formula & symmetry & case & method & result \\
\hline
strontium bismuth tantalate (100) with a bismuth metasilicate (100) overlayer & - & - & r²SCAN+rVV10 & work of separation per unit area 2.43 J/m²; shortest interatomic distance across the interface 2.27 Å \\
ordered GeSe0.875S0.125 & P-1 & (1 -1 2) face, outermost layer 4 Se, subsurface Se3S & r²SCAN+rVV10 & outward relaxation of surface Se atoms relative to the slab center 0.06 Å \\